Formula, Symmetry, Functional, Volume of the unit cell [Å³], Number of formula units Z
Sr4GeSe5, I4, PBEsol, 571.6, 2